DFT results

With r²SCAN, we obtain for hexagonal CaAuSi in #187 a volume of 22 Å³ per atom.